Computed values

Within r²SCAN, RbYBe2F8 (No. 12) is found to have a heat of formation of -3.73 eV atom⁻¹.

Within r²SCAN+rVV10 with HSE06 band edges, P4mm BaTiO3(100) on P63mc ZnS(10-10) [4H polytype] is found to have a VBO (BaTiO3 relative to ZnS) of 0.41 eV and a CBO (BaTiO3 relative to ZnS) of 0.26 eV.

Within r²SCAN, thiospinel copper thiochromite is found to have a real relative permittivity (n² − k²) at 633 nm of 11 and an imaginary part of the dielectric constant at a wavelength of 633 nm of 5.8.

InB3N4 (No. 8) (under biaxial strain of -0.5% in the (001) plane) was studied in r²SCAN, where its volume equals 8.6 Å3/atom.

Within SevenNet-l3i5 (machine-learned potential), CsTlIn2I4 (P2/m) (-0.5% uniaxial strain along [010]) is found to have a volume of 47.9 Å3/atom.

Within MGGAC, Ta5AgIn4 (No. 123) is found to have an average DOS within approximately ±0.2 eV of the Fermi level of 0.542 states/eV per atom.

A missing phosphorus atom (VP) in Ca3Ga2P4 (No. 15) (8f lattice site located at 0.15, 0.09, 0.94) was studied in DD-RSH-CAM (remark: further charges may be stable), where its (+1/0) defect level above the top of the valence band equals 0.93 eV, its (+1/0) defect level below the bottom of the conduction band equals 0.90 eV, its (0/-1) defect level above the top of the valence band equals 1.01 eV, its (0/-1) defect level below the bottom of the conduction band equals 0.82 eV, its (-1/-3) defect level above the top of the valence band equals 1.79 eV and its (-1/-3) defect level below the bottom of the conduction band equals 0.05 eV.

Within r²SCAN, a neutral missing germanium atom (VGe) in YAlGeO5 (No. 55) (Ge-rich regime) is found to have a change in total magnetic moment of 0.0 Bohr magnetons.

Within HSE06, CrNbI6 (No. 8) is found to have a magnitude of the largest Cr magnetic moment within atomic spheres of 3.24 Bohr magnetons and a magnitude of the largest Nb magnetic moment within atomic spheres of 1.26 Bohr magnetons.

Within GGA-PBEsol, Zr4N3 (No. 194) is found to have a rigidity modulus of 117 GPa and a modulus of elasticity of 294 GPa.

Within r²SCAN+rVV10, Cu5TeS4 (R-3m) is found to have a density of 5.29 g/cc, a decomposition energy ΔEd (compound minus competing phases) of 24 meV atom⁻¹, an energy of cohesion of 3.77 eV atom⁻¹ and an electronic density of states at the Fermi level N(EF) of 0.64 per eV per atom.

Within r²SCAN, Zn2Sn2As3N (No. 5) is found to have a reflectance trough wavelength of 440 nm and a reflectivity at the dip wavelength of 34 %.

MgI2·2H2O (No. 12) was studied in r²SCAN+rVV10, where its O 2p electron count per atom (filled states) equals 5.1, its VBM-referenced center of mass of the occupied O 2p partial DOS equals -5.47 eV, its H 1s electron count per atom (filled states) equals 0.4, its VBM-referenced center of mass of the occupied H 1s partial DOS equals -8.14 eV, its I 5p electron count per atom (filled states) equals 5.7 and its VBM-referenced center of mass of the occupied I 5p partial DOS equals -1.03 eV.

AcSnSbO6 (No. 163) was studied in r²SCAN, where its average Bader volume per Ac atom equals 22.9 Å^3, its average Bader volume per Sn atom equals 10.0 Å^3, its average Bader volume per Sb atom equals 9.0 Å^3 and its average Bader volume per O atom equals 15.5 Å^3.

Within r²SCAN, Cu5Zn (No. 12) is found to have a worst-axis ρ0λ of 7.76 ×10⁻¹⁶ Ω m².

Within r²SCAN, TbNi4As2 (P42/mnm) is found to have a Tb 5d electron count per atom (filled states) of 2.5, a Ni 3d electron count per atom (filled states) of 8.9, a centroid of the occupied Ni 3d PDOS (EF = 0) of -1.95 eV, an As 4s electron count per atom (filled states) of 1.5, a centroid of the occupied As 4s PDOS (EF = 0) of -12.46 eV and an As 4p electron count per atom (filled states) of 3.8.

Within r²SCAN, Fe8Ir (I4/mmm) is found to have a CIE L* of 78, a CIELAB red-green coordinate a* of 0.00, a yellowness (b*) of 3 and a chroma in the CIE L*a*b* colour space of 3.

Fr2Ga2SeS3 (P1) was studied in HSE06, where its theoretical lowest direct bandgap equals 3.86 eV, its theoretical band gap with SOC equals 3.80 eV and its theoretical SOC-corrected minimum direct gap equals 3.81 eV.

Within HSE06 with spin–orbit coupling, hole transport in Sr2LaSbO6 (No. 14) is found to have a thermoelectric power at 600 K and a carrier density of 1e+18 cm⁻³ of 790 uV/K, a thermoelectric power at 600 K and a carrier density of 1e+19 cm⁻³ of 591 uV/K, a thermoelectric power at 600 K and a carrier density of 1e+20 cm⁻³ of 393 uV/K and a thermoelectric power at 600 K and a carrier density of 1e+21 cm⁻³ of 200 uV/K.

CaNiCuSi (R3m) was studied in r²SCAN, where its volume equals 17.3 Å3/atom.

Fe3Ir3Co8 (Cmmm) (-1.5% uniaxial strain along [010]) was studied in GGA-PBEsol, where its theoretical E_gap equals 0.00 eV.

Within r²SCAN, K6TlF12 (No. 148) is found to have a heat of formation of -2.34 eV atom⁻¹.

Within r²SCAN with HSE06 band edges, a missing strontium atom (VSr) in SrCaSi (No. 62) (defect formation energy minimized over growth conditions) (remark: further charges may be stable) is found to have a midgap formation energy of 2.00 eV.

Within r²SCAN, VSbO4 (vanadium antimonate) (No. 14) (evaluated at temperature T = 600 K) is found to have a frequency at which the normalised accumulated lattice thermal conductivity for 100 nm crystallites reaches 50% of 120 cm-1 and a frequency at which the normalised accumulated lattice thermal conductivity for 100 nm crystallites reaches 90% of 321 cm-1.